Calculated properties

compound & symmetry & theory & result \\
\hline
Li$_2$SrCd$_3$ & P6/mmm & DFT-r2SCAN & cell volume (6 atoms) 142.2 Å³; volume per atom 23.70 Å³ \\
Heusler CuAuZn$_2$ & - & DFT-r2SCAN & cell volume 226.2 Å³; number of formula units Z 4; volume per atom 14.14 Å³ \\
Ga2BP3 & Cc & DFT (LDA) & cell volume 392.9 Å³; number of atoms in the cell 24; volume per atom 16.37 Å³ \\
lanthanum ditelluride & P4/nmm & r2SCAN+rVV10 & cell volume (6 atoms) 190.9 Å³ \\
AgTcO$_4$Br & C2/m & DFT-r2SCAN & cell volume 528.9 Å³; number of formula units Z 4; volume per atom 18.89 Å³ \\
Sb2Te2S & R3m & r2SCAN+rVV10 & cell volume (hexagonal axes, 15 atoms) 444.3 Å³; volume per atom 29.62 Å³ \\
Mg$_3$YAu$_4$ & P4/mmm & PET-OMAD-S (machine-learned potential) & cell volume (8 atoms) 149.5 Å³; volume per atom 18.69 Å³ \\
coesite (SiO2) & C2/c & DFT-r2SCAN & cell volume (48 atoms) 550.1 Å³ \\
Mn$_3$Ga & I4/mmm & DFT-r2SCAN & cell volume 115.2 Å³; number of atoms in the cell 8; volume per atom 14.40 Å³ \\
Ca2TiO4 & P4122 & DFT-PBEsol & cell volume 374.7 Å³; number of atoms in the cell 28 \\
Mg5IrPd4 & P4/mmm & PET-OMAD-S (machine-learned potential) & cell volume 153.1 Å³; number of atoms in the cell 10 \\
ordered Ca$_{0.5}$Sr$_{0.5}$ZrO$_3$ & Amm2 & MACE-MPA-0 (machine-learned potential) & cell volume 297.1 Å³; number of atoms in the cell 20 \\
BaPdPt$_2$O$_6$ & Cmmm & SCAN+rVV10 & cell volume 254.4 Å³; number of formula units Z 2; volume per atom 12.72 Å³ \\
antimony telluride & C2/m & MACE-MPA-0+D3(BJ) (machine-learned potential) & cell volume 322.5 Å³; number of atoms in the cell 10; volume per atom 32.25 Å³ \\
Gd2Ag2In & P4/mbm & DFT-HSE06 & cell volume (Z = 2) 248.7 Å³ \\
V4Co3Ru & Im-3m & DFT-HSE06 & cell volume 200.4 Å³; number of formula units Z 2 \\